Task: estimate the PET-OMat-S (machine-learned potential) result for WTa2Zr (space group P4/mmm, No. 123).
Answer: bulk modulus 152 GPa

Q: What does r²SCAN give for Sc5Ru4Ga (space group P4/mmm)?
A: The bulk modulus is 132 GPa.

Q: What does r²SCAN give for NiCu2Sn4 (space group C2/m)?
A: The bulk modulus is 90 GPa.

Q: What does r²SCAN give for IrBa8O2 (space group C2/m, No. 12)?
A: The bulk modulus is 10 GPa.

Q: What does r²SCAN give for Ba2CaIn2O6 (space group I4/mmm)?
A: The bulk modulus is 108 GPa.

Task: estimate the r²SCAN result for Pd2IrY3 (space group Cmmm, No. 65).
Answer: bulk modulus 108 GPa

Q: What does r²SCAN+rVV10 give for VHgO3 (space group P-1, No. 2)?
A: The bulk modulus is 52 GPa.

Task: estimate the r²SCAN+rVV10 result for Cu2HgGeTe3Se (space group Cm).
Answer: bulk modulus 57 GPa